r2SCAN+U run on MgVO3 in Cmcm, at 300 K finished: phonon thermal conductivity in the a direction inside one 100 nm grain = 7.6 W/mK, grain-interior phonon thermal conductivity parallel to b at 100 nm grain size = 5.9 W/mK, grain-interior phonon thermal conductivity parallel to c at 100 nm grain size = 8.9 W/mK
DFT (r2SCAN) run on Y6Pd5Ga in Cmmm finished: partial DOS of Y 4d states at EF per eV and Y atom = 0.71, partial DOS of Pd 4d states at EF per eV and Pd atom = 0.21, partial DOS of Ga 4s states at EF per eV and Ga atom = 0.033, partial DOS of Ga 4p states at EF per eV and Ga atom = 0.73
r2SCAN+rVV10 run on Rb4PoS in R-3m, no. 166 finished: avg. Bader charge (Rb) = 0.76 e, avg. Bader charge (Po) = -1.47 e, avg. Bader charge (S) = -1.56 e
DFT (r2SCAN) run on YAlO3 in Cmcm, no. 63, at 300 K finished: median mean free path of heat carriers = 3.0 nm, median group velocity vg of the heat carriers = 3.3 km s⁻¹, median lifetime of the phonons responsible for heat conduction = 0.91 ps
r2SCAN with HSE06 band edges run on russellite Bi2WO6, substitutional N impurity at the O site (N_O), site 4a at 0.23 0.27 0.85 (remark: further charges may be stable) finished: (3+/2+) level relative to the valence band maximum = 0.57 eV, (3+/2+) level's depth below the conduction band minimum = 2.78 eV, (2+/1-) level relative to the valence band maximum = 1.35 eV, (2+/1-) level's depth below the conduction band minimum = 2.01 eV
DFT-PBEsol run on ZrTaC2 in P4mm, on the lattice of TiTaC2 finished: phonon-limited basal-plane resistivity at room temperature = 14.22 μΩ·cm, 300 K lattice-scattering resistivity along c = 11.41 μΩ·cm, electron-phonon coupling constant λ = 0.486, electronic mean free path ℓ at room temperature = 8.279 nm
DFT (r2SCAN) run on La2ScGa in P2_1/m, no. 11 finished: 400–700 nm absorption cross section per volume of a sphere in water in the small-particle limit = 15 μm²/μm³, 700–1350 nm absorption cross section per volume of a sphere in water in the small-particle limit = 4.2 μm²/μm³
r2SCAN+rVV10 run on Sr2Pt2Sb in Immm, no. 71, antimony-121 Mössbauer spectra finished: δ(Sb) relative to InSb = 1.43 mm/s, quadrupole coupling eQV_zz at the Sb site = 8.58 mm/s, main component Vzz of the EFG tensor at Sb = -19.6 ×10²¹ V/m², asymmetry parameter of the electric field gradient at Sb = 0.17
hybrid DFT (HSE06) run on Pd4Cu3Sb in Pmma, no. 51 finished: calculated band gap including spin-orbit coupling = 0.00 eV
DFT (LDA) run on CdSnPSb in I2_12_12_1, no. 24 finished: formation energy = 0.00 eV per atom
DFT-PBEsol run on MgRuNiGa in F-43m, no. 216, neutral Ni-on-Ru antisite defect (Ni_Ru), 32-atom cell, from the pure elements finished: defect formation energy = -0.64 eV
hybrid DFT (HSE06) run on ZnNiSi2O6 in C2/c, no. 15 finished: largest unsigned sphere-projected magnetic moment among nickel sites = 1.73 μ_B
DFT (r2SCAN) run on V2FeGe in Ama2, (001) surface, ending in Fe over V finished: workfunction = 4.28 eV
r2SCAN+rVV10 run on BiS2 in C2/m, no. 12 finished: lattice thermal conductivity along the a axis at room temperature from the Boltzmann transport equation with r2SCAN = 1.64 W/mK, r2SCAN lattice thermal conductivity κL in the b direction at room temperature from the phonon Boltzmann equation = 2.52 W/mK, c-axis lattice thermal conductivity at room temperature from the Boltzmann transport equation with r2SCAN = 1.13 W/mK, phonon mean free path at 50% cumulative lattice thermal conductivity at room temperature (BTE, r2SCAN) = 20.3 nm, Tr(κL)/3 of the isotopically pure material at room temperature (BTE, r2SCAN functional) = 1.63 W/mK, τ_4ph⁻¹/τ_tot⁻¹ for heat-carrying modes (r2SCAN-BTE, T = 300 K) = 12.0 %
DFT (r2SCAN) run on ZrW2AlC2 in P6_3/mmc, no. 194 finished: average volume per atom = 13.1 Å3/atom
DFT (r2SCAN) run on Ca2RhF8 in C2/m, no. 12 finished: calculated Eg^dir = 0.50 eV
DFT-PBEsol run on LiCuAl2Se2S2 in C2, no. 5 finished: average volume per atom = 20.4 Å3/atom
r2SCAN+rVV10 run on SbBO3 in C2/c finished: conduction-band effective mass along b = 1.4 m₀, electron mass 9° off the c-axis = 1.4 m₀, electron effective mass at 9° from the normal to the bc plane = 8.7 m₀
DFT (r2SCAN) run on La6NiAl2 in P-62m, no. 189 finished: formation energy = -0.24 eV per atom
HSE06 + SOC run on GaAs/Al0.5625Ga0.4375P0.6875Sb0.3125 on GaAs(001) finished: conduction band step from GaAs to Al0.5625Ga0.4375P0.6875Sb0.3125 = 0.161 eV, valence band step from Al0.5625Ga0.4375P0.6875Sb0.3125 to GaAs = 0.035 eV, calculated bandgap of GaAs = 1.304 eV, calculated bandgap of Al0.5625Ga0.4375P0.6875Sb0.3125 = 1.501 eV
r2SCAN + SOC run on CsCrVCl6 in P312 finished: V orbital moment for magnetization along the c axis = -0.025 μ_B, orbital moment μL of Cr with magnetisation parallel to [1 −1 0] = -0.019 μ_B, orbital moment μL of V with magnetisation parallel to [1 −1 0] = -0.025 μ_B
DFT (r2SCAN) run on Y2RuGa in P4/mmm, no. 123 finished: real part of the dielectric function at 633 nm = 2.7, optical dielectric constant (imaginary part, 633 nm) = 16
r2SCAN and r2SCAN+rVV10 run on MgGeSb2 in I-42d, no. 122 (remark: signs depend on the cell's orientation) finished: electro-optic coefficient r63 = -8.04 pm/V, electro-optic coefficient r41 = -7.43 pm/V
PET-OMAD-S (machine-learned potential) run on ordered ZnS0.75Te0.25 in R3m, no. 160, -3% uniaxial strain along [0001] finished: lowest optical-branch frequency at the BZ center (negative for an imaginary mode) = 37.21 cm^-1